HSE06 hybrid DFT run on monoclinic RhCo2Y2Ge (C2/m) finished: computed bandgap energy = 0.00 eV
HSE06 hybrid DFT run on La2CuS4 (P21/c) finished: computed bandgap energy = 2.49 eV